DFT results

Compound; Space group; Method; Remark; Total spin moment [μB/formula unit]
KFeO2 (potassium iron oxide); Pbca, No. 61; revPBE; in its own antiferromagnetic order; 0.00